Simulation summary

We ran r2SCAN on PdAg4Au2 (Cmmm, orthorhombic) (remark: elastically unstable) and found that its density is 12.2 g/cm³. We ran r2SCAN+rVV10 on melt-quenched amorphous O0.6Sr0.2Ti0.2 (remark: a learned potential made the glass) and found that its density is 4.22 g/cm³. When SrAg3F6 (Cmmm, orthorhombic) is calculated with r2SCAN, the density is 5.18 g/cm³, the energy above competing phases is 57 meV/atom and the cohesive energy is 3.65 eV/atom. When potassium cyanate (KOCN) (Ima2, orthorhombic) is calculated with r2SCAN, the density is 2.11 g/cm³, the energy above competing phases is 53 meV/atom and the cohesive energy is 5.11 eV/atom. When Mg4AgIn3 (P4/mmm, tetragonal) is calculated with r2SCAN, the density is 5.28 g/cm³. We ran r2SCAN+rVV10 on ZrCoNi2P (Pmma, orthorhombic) and found that its density is 7.63 g/cm³, its energy above competing phases is 78 meV/atom, its cohesive energy is 5.57 eV/atom and its states at Fermi level is 0.72 per eV per atom. We ran r2SCAN on Ag3BiRu2(SO4)6 (P-1, triclinic) and found that its density is 4.51 g/cm³, its energy above competing phases is 16 meV/atom and its cohesive energy is 4.23 eV/atom. When Pd3Se (Cmcm, orthorhombic) is calculated with r2SCAN, the density is 9.89 g/cm³, the energy above competing phases is 21 meV/atom and the states at Fermi level is 0.26 per eV per atom. We ran r2SCAN on LaLuN2 (P4/mmm) and found that its density is 8.769 g/cm³, its mean distance to the nearest neighbour is 2.528 Å, its lattice constant a is 3.579 Å, its lattice constant c is 5.055 Å and its mean distance from the N site to its 6 nearest neighbours is 2.530 Å. When nickel sesquioxide (Ni2O3) (R-3c, rhombohedral) is calculated with r2SCAN, the density is 6.17 g/cm³, the cohesive energy is 4.63 eV/atom and the states at Fermi level is 0.32 per eV per atom. Measurements on Ni2O3 (phase not stated) find a density of 4.83 g/cm³. When ReMo2Te6 (C2/m, monoclinic) is calculated with r2SCAN+rVV10, the density is 8.161 g/cm³, the mean distance to the nearest neighbour is 2.668 Å, the lattice constant a is 15.64 Å, the lattice constant b is 3.511 Å, the lattice constant c is 9.353 Å and the β of the conventional cell is 115.0 °. When melt-quenched amorphous Sb0.15Se0.54S0.31 is calculated with r2SCAN+rVV10 (remark: a learned potential made the glass), the density is 4.03 g/cm³. When amorphous Si50Mg40Li10 oxide is calculated with r2SCAN+rVV10 (remark: a learned potential made the glass), the density is 2.61 g/cm³. When amorphous (SiO2)0.611(Ta2O5)0.197(Al2O3)0.076(TiO2)0.115 is calculated with a learned potential, the density is 3.806 g/cm³, the number density is 64.120 atoms/nm³ and the mean coordination of the cations is 4.435. We ran r2SCAN+rVV10 on amorphous Ta36Ge28Zr22Hf14 oxide (remark: a learned potential made the glass) and found that its density is 6.454 g/cm³, its Young's modulus is 99.154 GPa, its mean coordination of the cations is 5.532, its mean bond length is 1.978 Å and its formation energy is -2.897 eV/atom. When RbBaSiO3(OH) (P2_1, monoclinic) is calculated with r2SCAN, the density is 4.14 g/cm³, the energy above competing phases is 26 meV/atom and the cohesive energy is 5.20 eV/atom. When Rb5CuO3 (Immm) is calculated with r2SCAN+rVV10, the density is 4.13 g/cm³ and the cohesive energy is 2.98 eV/atom. We ran r2SCAN+rVV10 on SiTeSe (C2/m) and found that its density is 4.11 g/cm³, its energy above competing phases is 32 meV/atom and its cohesive energy is 3.60 eV/atom. We ran r2SCAN on ThNi4Al (Cmmm, orthorhombic) and found that its density is 9.49 g/cm³, its energy above competing phases is -18 meV/atom, its cohesive energy is 5.21 eV/atom and its states at Fermi level is 0.64 per eV per atom. We ran r2SCAN on a-Ni0.61Mg0.16Si0.23 (remark: a learned potential made the glass) and found that its density is 6.39 g/cm³. When Sr2CuAu4Sn3 (P-4m2, tetragonal) is calculated with r2SCAN, the density is 9.62 g/cm³. We ran HSE06 on LuScTa2O8 (I-4m2, tetragonal) and found that its density is 7.217 g/cm³, its mean distance to the nearest neighbour is 1.893 Å, its lattice constant a is 7.027 Å, its lattice constant c is 6.614 Å and its mean distance from the Ta site to its 4 nearest neighbours is 1.839 Å. We ran r2SCAN+U+rVV10 on KMn3O6 (Cmcm, orthorhombic) and found that its density is 3.58 g/cm³ and its energy above competing phases is 25 meV/atom. We ran r2SCAN on a-Fe0.62B0.31C0.07 (remark: a learned potential made the glass) and found that its density is 6.95 g/cm³.